DFT results

PET-OMat-S (machine-learned potential) run on MgZnTe2 in Pmn21 finished: volume of the conventional unit cell = 256.2 Å³, number of formula units Z = 2, volume per atom = 32.02 Å³
r2SCAN run on Sc3Mg4In in Immm finished: volume of the conventional unit cell (16 atoms) = 364.6 Å³
r2SCAN run on Nb3Cu2Ag2 in No. 69 finished: volume of the conventional unit cell (Z = 4) = 450.8 Å³
r2SCAN run on NASICON-type AgHf2(PO4)3 finished: volume of the conventional unit cell (hexagonal axes) = 1535 Å³, number of atoms in the cell = 108